Calculated properties

| Formula | Symmetry | Functional | Result |
|---|---|---|---|
| radium telluride (RaTe) | Pm-3m, #221 | r2SCAN+rVV10 | volume of the unit cell (2 atoms) 80.08 Å³ |
| MnVBi2 | P-3m1 | SevenNet-0 (machine-learned potential) | unit cell volume 92.10 Å³; number of formula units Z 1 |